First-principles data

crystal & space group & theory & spectral width of the indefinite-permittivity range [eV] & mean imaginary dielectric constant ε₂ due to interband transitions at wavelengths of 800 to 2500 nm \\
\hline
Ni8PtP2 & Cm, no. 8 & DFT (r2SCAN) & 0.00 & 56 \\
ScMgCu4In2 & P4/mmm, no. 123 & DFT (r2SCAN) & 0.00 & 38 \\
La2Ni5Ir5 & Pmmm, no. 47 & DFT (r2SCAN) & 0.00 & 59 \\
Ba3CaZn4 & P4/mmm, no. 123 & DFT (r2SCAN) & 0.00 & 28 \\
Sr2Mg3Zn2 & C2/m & DFT (r2SCAN) & 0.00 & 38 \\
YCu10Zn2 & Fmmm, no. 69 & DFT (r2SCAN) & 0.00 & 57 \\
Hf3RhZn2 & P4/mmm & DFT (r2SCAN) & 0.00 & 33 \\
Y2MnAl3 & P63/mmc, no. 194 & DFT (r2SCAN) & 0.00 & 34 \\
La2Ni4AuSn3 & P-4m2, no. 115 & DFT (r2SCAN) & 0.00 & 28 \\
BaPd4SbAs2 & P4/mmm, no. 123 & DFT (r2SCAN) & 0.00 & 26 \\
MgIn6Ga2 & Immm, no. 71 & DFT (r2SCAN) & 0.00 & 79 \\
Y2NiAuC & P4/mmm & DFT (r2SCAN) & 0.00 & 21 \\
SrCa2MgPd & P4/mmm, no. 123 & DFT (r2SCAN) & 0.00 & 27 \\
SrPt2InSn & P21/m, no. 11 & DFT (r2SCAN) & 0.00 & 42 \\
ZrAu4Al3 & R-3m, no. 166 & DFT (r2SCAN) & 0.00 & 46 \\
Y4Ni2Ga5 & P2/m, no. 10 & DFT (r2SCAN) & 0.00 & 40 \\